DFT results

crystal; space group; case; theory; remark; result
ZrO2 with a Rh3Ti metal gate; -; -; r2SCAN with HSE06 band edges; "a learned potential made the glass; doubtful"; hole barrier 3.389 eV
V2ZnC; P6_3/mmc; -; r²SCAN; metallic, and in good metals electrons carry most of the heat; "electronic thermal conductivity by Wiedemann Franz at 300 K 13 W/(m K); bulk over shear modulus 1.60; longitudinal sound speed 7.14 km/s; transverse sound speed 4.17 km/s; mean sound speed 4.63 km/s; Debye temperature 605 K; minimum lattice thermal conductivity 1.7 W/(m K)"
Fe6NO; R-3; -; PET-OMat-S (machine-learned potential); -; "shear modulus (Hill average) 29.57 GPa; Young's modulus (Hill average) 78.35 GPa; elastic constant C11 127.8 GPa; elastic constant C12 77.20 GPa; elastic constant C13 39.34 GPa; elastic constant C33 113.2 GPa"
Ho2Ni12As7; P-6; (20-21)-oriented surface, NSP calculation; r²SCAN; -; surface energy 1.30 J/m²
Pd2CuAgSn8; I4/mmm; -; MACE-MPA-0 (machine-learned potential); -; bulk modulus 67 GPa
Y6Pt2Te3S; C2/m; -; r2SCAN+rVV10; -; "elastic constant (C11) 117 GPa; elastic constant (C12) 43.5 GPa; elastic constant (C13) 51.1 GPa; elastic constant (C22) 115 GPa; elastic constant (C23) 52.9 GPa; elastic constant (C33) 114 GPa"
TbErCF2; P3m1; -; r2SCAN shifted to the HSE06 gap; -; "refractive index at long wavelengths 2.49; electronic permittivity 6.18; refractive index at 589 nm 3.22; birefringence at long wavelengths 0.255; birefringence at 589 nm 0.992; onset of direct absorption at 1 per μm 2.10 eV"
BaB2Se6; Cmce; -; r2SCAN shifted to the HSE06 gap; -; "calculated onset above band gap 0.22 eV; onset of direct absorption at 10 per μm 3.39 eV; direct absorption at 589 nm 0.00 per μm; efficiency of an ideal solar cell 0.5 μm thick by direct absorption 5.9 %"
Sr2Pd6CuSi; C2/m; -; r²SCAN; -; "unscreened plasma energy of free electrons 3.74 eV; least unscreened plasma energy over polarisations 3.45 eV; sunlight absorbed by an opaque piece 46 %; daylight through a 10 nm film 25 %; width of hyperbolic range 0.00 eV; mean interband ε2 from 800 to 2500 nm 20"
Y2HfO5; Cmcm; -; r²SCAN; -; bulk modulus 153 GPa
SrSi0.5Ge0.5O3; C2/c; disordered solid solution; r²SCAN; -; energy of formation -2.89 eV per atom
Er2Ti2O5S2; I4/mmm; -; r²SCAN; 4f levels left out; "energy above hull 0.0 meV/atom; density 5.96 g/cm³"
C7H8ClCuN3O2; P-1; -; r2SCAN+rVV10; -; "electron density of states mass 15 m_e; effective density of conduction states at 300 K 1.5e+21 per cm³; distance to the next conduction band of its spin 0.00 eV; hole density of states mass 19 m_e; effective density of valence states at 300 K 2e+21 per cm³; distance to the next valence band of its spin 0.00 eV"
Cu3GeS4; I-42m; -; r2SCAN, with independent particles; -; "film's extinction coefficient k at 365 nm 0.70; film's refractive index n at 365 nm 2.73"
Cd2SiAs4; Pnma; N substituting for As, position 8d, fractional coordinates 0.04, -0.01, 0.67, growth limit with the lowest E_form for this defect; r2SCAN with HSE06 band edges; -; formation energy with Fermi level at valence band top (charge 0) 2.88 eV
monoclinic AlNbO4; C2/m; free holes; r2SCAN + spin-orbit coupling; -; "Seebeck coefficient at 600 K (doping 1e+18 per cm³) 819 μV/K; Seebeck coefficient at 600 K (doping 1e+19 per cm³) 620 μV/K; Seebeck coefficient at 600 K (doping 1e+20 per cm³) 422 μV/K; Seebeck coefficient at 600 K (doping 1e+21 per cm³) 228 μV/K"
SrAl2Sb2O7; R32; -; r2SCAN shifted to the HSE06 gap; -; "refractive index at long wavelengths 1.83; electronic permittivity 3.34; refractive index at 589 nm 1.87; birefringence at long wavelengths 0.102; birefringence at 589 nm 0.121; Abbe number 26"
Th3P4; I-43d; free holes; HSE06 + spin-orbit coupling; -; "Seebeck coefficient at 600 K (doping 1e+18 per cm³) 412 μV/K; Seebeck coefficient at 600 K (doping 1e+19 per cm³) 480 μV/K; Seebeck coefficient at 600 K (doping 1e+20 per cm³) 291 μV/K; Seebeck coefficient at 600 K (doping 1e+21 per cm³) 128 μV/K"
WNiRhPt; I-4m2; -; r²SCAN; -; "absorption of a small sphere in water (400 to 700 nm) 5.9 μm²/μm³; absorption of a small sphere in water (700 to 1350 nm) 3.3 μm²/μm³"
WMo2Cr; F-43m; -2.25% biaxial strain in the (001) plane; PBEsol; -; "energy relative to the unstrained cell 27.16 meV/atom; mean in-plane stress, positive in tension -13.57 GPa"
Eu2CdZnGe2; P3m1; -; r²SCAN; -; net moment 2.33 μB per atom
MnFe8Pd2Ni; Pmm2; -; PBEsol; doubtful; energy of formation 0.06 eV per atom
PdC10N2H8I2Cl2; P-1; -; r2SCAN+rVV10; -; "energy above hull 310 meV/atom; cohesive energy 4.68 eV/atom; density 2.90 g/cm³; formation energy with spin-orbit coupling -0.060 eV/atom"
UO3; Pm-3m; -; r2SCAN+U; -; "shear modulus 67 GPa; Young's modulus 176 GPa"